{"formula": "amorphous Te0.36Ge0.34Sb0.3", "xc": "r2SCAN+rVV10", "remark": "a learned potential made the glass", "density [g/cm³]": 5.694, "Young's modulus [GPa]": 30.944, "mean coordination": 3.090, "mean bond length [Å]": 2.734, "formation energy [eV/atom]": 0.089}
{"formula": "amorphous Se0.79Sb0.12Si0.09", "xc": "a learned potential", "remark": "the network and its density may be an artifact of the potential", "density [g/cm³]": 4.215, "number density [atoms/nm³]": 31.919}
{"formula": "Au5Ba", "sg": "P6/mmm", "xc": "r²SCAN", "density [g/cm³]": 13.96, "energy above competing phases [meV/atom]": -39, "cohesive energy [eV/atom]": 3.68, "states at Fermi level [per eV per atom]": 0.48}
{"formula": "Ca4Co4O32P8PbSr3", "sg": "P1", "xc": "r2SCAN+U", "density [g/cm³]": 4.09, "energy above competing phases [meV/atom]": 17}
{"formula": "amorphous lanthanum silicon oxynitride (La0.54Si0.46O1.195N0.357)", "xc": "r2SCAN+rVV10", "remark": "a learned potential made the glass", "density [g/cm³]": 5.002, "Young's modulus [GPa]": 88.697, "mean coordination of the cations": 5.614, "mean bond length [Å]": 2.255, "formation energy [eV/atom]": -2.985}
{"formula": "CaMgTe2", "sg": "R-3m", "xc": "r2SCAN+rVV10", "density [g/cm³]": 4.59, "energy above competing phases [meV/atom]": 34, "cohesive energy [eV/atom]": 3.70}
{"formula": "BaMgTe2", "sg": "Cmcm", "xc": "r²SCAN", "density [g/cm³]": 4.675, "mean distance to the nearest neighbour [Å]": 2.956, "lattice constant a [Å]": 4.630, "lattice constant b [Å]": 15.72, "lattice constant c [Å]": 8.138, "mean distance from the Te site to its 2 nearest neighbours [Å]": 2.770}
{"formula": "NaPd5Si2", "sg": "I4/mmm", "xc": "r²SCAN", "density [g/cm³]": 8.54, "energy above competing phases [meV/atom]": 179, "states at Fermi level [per eV per atom]": 0.32}
{"formula": "BaPd2Sn5", "sg": "Immm", "xc": "r²SCAN", "remark": "elastically unstable", "density [g/cm³]": 7.52}
{"formula": "Cs16Ag8Bi7IBr48", "sg": "I4/m", "xc": "HSEsol", "density [g/cm³]": 4.97}
{"formula": "amorphous Co0.67P0.24B0.09", "xc": "r²SCAN", "remark": "a learned potential made the glass", "density [g/cm³]": 7.588, "mean coordination": 11.2, "mean bond length [Å]": 2.415, "formation energy [eV/atom]": -0.178}
{"formula": "Al2N3Sc", "sg": "Pmn2_1", "xc": "r²SCAN", "density [g/cm³]": 3.61, "energy above competing phases [meV/atom]": 56, "cohesive energy [eV/atom]": 6.02}
{"formula": "CO5Te", "sg": "P-1", "xc": "r2SCAN+rVV10", "density [g/cm³]": 4.12, "energy above competing phases [meV/atom]": 44, "cohesive energy [eV/atom]": 4.62}
{"formula": "Co2PdTa4Se12", "sg": "C2/m", "xc": "r2SCAN+rVV10", "density [g/cm³]": 7.75}
{"formula": "Al3IrRe", "sg": "P3m1", "xc": "r²SCAN", "density [g/cm³]": 9.60, "energy above competing phases [meV/atom]": 324, "cohesive energy [eV/atom]": 5.41, "states at Fermi level [per eV per atom]": 0.61}
{"formula": "Cu3TbTe3", "sg": "R-3", "xc": "HSE06", "density [g/cm³]": 7.15, "energy above competing phases [meV/atom]": 24, "experiment": "Cu3TbTe3 (trigonal, P-3): density 7.083 g/cm³ (pycnometric)"}
{"formula": "amorphous Ge0.35Se0.34Te0.31", "xc": "r2SCAN+rVV10", "remark": "a learned potential made the glass", "density [g/cm³]": 4.901, "Young's modulus [GPa]": 21.028, "mean coordination": 2.693, "mean bond length [Å]": 2.521, "formation energy [eV/atom]": -0.071}
{"formula": "amorphous Zr0.63Si0.37", "xc": "r²SCAN", "remark": "a learned potential made the glass", "density [g/cm³]": 5.734, "mean coordination": 11.813, "mean bond length [Å]": 3.032, "formation energy [eV/atom]": -0.587}
{"formula": "amorphous S0.38Ge0.23Sb0.2Te0.19", "xc": "r2SCAN+rVV10", "remark": "a learned potential made the glass", "density [g/cm³]": 4.42}
{"formula": "ordered Mg0.5Cd0.25Zn0.25S", "sg": "I-42m", "xc": "r²SCAN", "density [g/cm³]": 3.28, "energy above competing phases [meV/atom]": 22, "cohesive energy [eV/atom]": 3.49}
{"formula": "SiPSe", "sg": "P21", "xc": "r2SCAN+rVV10", "density [g/cm³]": 3.23, "energy above competing phases [meV/atom]": 37, "cohesive energy [eV/atom]": 3.99}
{"formula": "F4Zr", "sg": "Cmme", "xc": "r2SCAN+rVV10", "density [g/cm³]": 4.44, "energy above competing phases [meV/atom]": 103, "cohesive energy [eV/atom]": 5.89, "experiment": "F4Zr (C2/c): density 4.6 g/cm³ (289 K), cohesive energy 5.85 eV per atom (heats of formation)"}
{"formula": "O9SrV3", "sg": "C222_1", "xc": "r²SCAN", "density [g/cm³]": 2.89, "energy above competing phases [meV/atom]": 127, "cohesive energy [eV/atom]": 5.68}
{"formula": "amorphous Te0.52Ge0.28Si0.2", "xc": "a learned potential", "density [g/cm³]": 4.688, "number density [atoms/nm³]": 30.583, "mean coordination": 2.998}